First-principles data

Within r2SCAN, Y4AuInO (#63) is found to have a plasmonic quality −ε1/ε2 at 633 nm of 0.11, a sunlight absorbed by an opaque piece of 47 %, a daylight through a 10 nm film of 30 %, a width of hyperbolic range of 0.00 eV and a mean interband ε2 from 800 to 2500 nm of 29.